DFT results

Compound	Space group	Theory	Result
Y5HfN6	C2/m	r2SCAN	minimum hafnium–nitrogen bond distance d_min 2.30 Å; minimum yttrium–nitrogen bond distance d_min 2.40 Å
Mg2NiRhP2	Ibam	r2SCAN	minimum nickel–phosphorus bond distance d_min 2.32 Å; minimum rhodium–phosphorus bond distance d_min 2.44 Å; minimum magnesium–phosphorus bond distance d_min 2.59 Å
K6Tl2Sb3	C2/c	r2SCAN+rVV10	minimum thallium–antimony bond distance d_min 3.06 Å; minimum potassium–thallium bond distance d_min 3.41 Å; minimum potassium–antimony bond distance d_min 3.47 Å
SrLa2H8	Immm	r2SCAN	nearest-neighbour H–H distance 2.32 Å; minimum lanthanum–hydrogen bond distance d_min 2.39 Å; minimum strontium–hydrogen bond distance d_min 2.42 Å